Simulation summary

| formula | space group | case | theory | remark | result | expt. |
|---|---|---|---|---|---|---|
| YZnIn | #187 | - | r²SCAN | - | reflectance (λ = 450 nm) 47 %; reflectance (λ = 550 nm) 44 %; reflectance (λ = 633 nm) 45 %; reflectance (λ = 650 nm) 47 % | - |
| SnZnS₂ | #164 | - | LDA+SOC | - | calculated band gap 0.00 eV | - |
| Na₂Al(CO₃)(PO₄) | #11 | - | r2SCAN shifted to the HSE06 gap | - | long-wavelength refractive index 1.52; optical permittivity ε_opt 2.31; index of refraction at 589 nm 1.53; long-wavelength birefringence 0.081; birefringence (λ = 589 nm) 0.084; Abbe number 80 | - |
| zinc-blende GaSb | F-43m | - | r2SCAN+rVV10 | - | B0 56 GPa | bulk modulus = 56 GPa (polycrystal, 298 K) |
| Ba₅La₃Sb₆ | #1 | - | r2SCAN+rVV10 | - | D_calc 5.83 g/cm^3; energy above the convex hull of competing phases 23 meV atom⁻¹; crystal binding energy relative to isolated atoms 4.26 eV atom⁻¹; total density of states (TDOS) at EF 0.54 per eV per atom | - |
| ZrNiAl₂ | #63 | - | r²SCAN | - | plasma energy 3.42 eV; vF,rms 4.42 ×10⁵ m/s; product of resistivity and mean free path 19.6 ×10⁻¹⁶ Ω m²; lowest free-carrier plasma energy 3.19 eV; highest plasma frequency ωp in any direction 3.80 eV; best-axis ρλ 16.3 ×10⁻¹⁶ Ω m² | - |
| BaZn₂In | #160 | - | r²SCAN | - | Re εr at 633 nm wavelength -4.1; imaginary dielectric function ε2(633 nm) 6.3 | - |
| Sc₅Ir₄Ga | #123 | - | r²SCAN | - | interband imaginary permittivity ε″ at 3 eV 9.0; interband imaginary permittivity ε″ at 5 eV 18 | - |
| Dy₅S₇ | #12 | - | r2SCAN+rVV10 | 4f moments left out | magnetization M 0.00 Bohr magnetons per atom | - |
| silver potassium carbonate | #54 | - | r2SCAN shifted to the HSE06 gap | - | refractive index n along [100] at λ = 589 nm 1.82; refractive index at 589 nm for light polarized along b 1.89; index of refraction along c at a wavelength of 589 nm 1.85 | - |
| Ta₅Nb₄In₂ | #12 | - | r²SCAN | - | volume per atom 18.6 A^3/atom | - |
| KPBr₄ | #14 | - | r2SCAN+rVV10 | - | electric field gradient Vzz at K -1.30 ×10²¹ V/m²; K quadrupolar asymmetry parameter ηQ 0.39; magnitude of e²qQ/h at the K site 1.89 MHz; highest NQR transition frequency for K 0.968 MHz; electric field gradient Vzz at P -5.04 ×10²¹ V/m²; P quadrupolar asymmetry parameter ηQ 0.05 | - |
| Ba₂PtAuZn | #11 | - | r²SCAN | - | density of states at the Fermi level with spin-orbit coupling 0.63 per eV per atom | - |
| amorphous Ta₀.₅₆Ti₀.₃₇Nb₀.₀₇O₂.₃₁₅ | - | - | r2SCAN+rVV10 | a learned potential made the glass | isochoric specific heat capacity from harmonic phonons at 500 K 0.446 J/g·K; isochoric specific heat capacity from harmonic phonons at 600 K 0.463 J/g·K | - |
| CaScAu₄ | - | thin (110)-oriented layer, t ≈ 10 Å, outermost Au atoms replaced with Pd | HISS | - | calculated band gap 0.00 eV | - |
| Y2Pd2In | P4/mbm | - | r²SCAN | - | B0 92 GPa | - |
| Pt₂TeS₆ | #162 | - | r2SCAN+rVV10 | - | mean atoms-in-molecules (AIM) charge on Pt 0.52 e; mean atoms-in-molecules (AIM) charge on Te 1.28 e; mean atoms-in-molecules (AIM) charge on S -0.39 e | - |
| Ba₂Zn₃ | #166 | - | HSE | - | electronic density of states near the Fermi level (within about 0.2 eV) 0.974 states/eV per atom | - |
| MnV₄O₁₂ | #5 | at T = 300 K | r2SCAN+U | - | heat capacity at constant volume (Cv) 2.18 MJ/(m³ K) | - |
| AuCrS₄ | #10 | - | r²SCAN | - | paramagnetic Curie–Weiss temperature -74 K; maximum spin-wave velocity 18 km s⁻¹; lowest magnon propagation speed 13 km s⁻¹ | - |
| Y₃Sc₇Pt₄ | #12 | - | r²SCAN | - | magnetization M 0.22 Bohr magnetons per atom | - |
| Cu₂CdIn₂Se₅ | #8 | +0.8% biaxial strain parallel to (001) | PBE0 | - | calculated band gap 1.24 eV | - |
| Sr₃CaMn₂Ti₂O₁₂ | #35 | - | r2SCAN+U shifted to the HSE06 gap | - | calculated blueshift of the absorption onset from the bandgap 0.54 eV; direct-transition absorption onset at α = 10 × 10⁴ cm⁻¹ 2.91 eV; direct optical absorption coefficient α at λ = 589 nm 0.00 per μm; η_max of an ideal 0.5 μm thick solar cell (direct transitions only) 9.5 % | - |
| 2H-AuAlO₂ | #194 | at T = 300 K | r²SCAN | - | lattice contribution to the thermal conductivity 38 W m-1 K-1; κL (isotopically pure) 38 W m-1 K-1; lattice thermal conductivity κL for 100 nm grains 23 W m-1 K-1; thermal diffusivity due to phonons 14 mm²/s; heat capacity at constant volume (Cv) 2.75 MJ/(m³ K); anharmonic phonon line width in % of frequency (heat-capacity-weighted average) 0.79 | - |
| Sr2CaYS4 | P2/m | - | r²SCAN | - | B0 65 GPa | - |
| SrRhPt | #74 | - | r²SCAN | - | ΔHf -0.66 eV atom⁻¹ | - |
| Si₂C₂H₃Cl₅ | #2 | - | r2SCAN+rVV10 | - | occupation n_3p per Si atom 1.9; occupation n_2p per C atom 3.5; VBM-referenced center of mass of the occupied C 2p partial DOS -3.84 eV; occupation n_1s per H atom 0.7; VBM-referenced center of mass of the occupied H 1s partial DOS -4.85 eV; occupation n_3p per Cl atom 5.4 | - |
| Na₂PtO₂(001) [Immm]/SnO₂(110) [P4₂/mnm], coincidence cell 3 | - | - | r2SCAN+rVV10 | - | work of separation 0.954 J/m^2; minimum interfacial distance 2.37 Å; interface dipole -2.64 eV | - |
| Ca₂ZrWO₆ | #14 | - | r2SCAN+U | - | K/G 2.15; speed of longitudinal sound waves 6.80 km s⁻¹; transverse sound velocity 3.64 km s⁻¹; Debye sound velocity vD 4.07 km s⁻¹; Debye temperature TD 522 K; amorphous limit of the lattice thermal conductivity 1.5 W m-1 K-1 | - |
| CdH₁₀C₈O₁₂ | #2 | conduction electrons | r2SCAN + SOC | - | thermoelectric power (TEP) at 300 K with doping of 1e+18 per cubic centimetre -698 μV K⁻¹; thermoelectric power (TEP) at 300 K with doping of 1e+19 per cubic centimetre -500 μV K⁻¹; thermoelectric power (TEP) at 300 K with doping of 1e+20 per cubic centimetre -300 μV K⁻¹; thermoelectric power (TEP) at 300 K with doping of 1e+21 per cubic centimetre -91 μV K⁻¹ | - |
| BaGa | R-3m | -3% uniaxial strain along [11-20] | r²SCAN | - | lowest optical phonon frequency at Γ (imaginary shown as negative) 39.45 1/cm | - |
| Li2CdNpF8 | I-4 | - | r2SCAN shifted to the HSE06 gap | - | long-wavelength refractive index 1.54; optical permittivity ε_opt 2.37; index of refraction at 589 nm 1.55; long-wavelength birefringence 0.023; birefringence (λ = 589 nm) 0.025; Abbe number 73 | - |